DFT results

Within r²SCAN, YScCu2 [P4/mmm] is found to have a shear modulus of 38.9 GPa, a Young's modulus of 101 GPa, a Poisson ratio of 0.30, a density of 5.77 g/cm³, a hydrostatic bulk modulus of 83.9 GPa and a universal anisotropy index of 0.03.
Ho8Cr7TaO32 [I-42m] was studied in r²SCAN+U, where its shear modulus equals 52 GPa and its Young's modulus equals 140 GPa.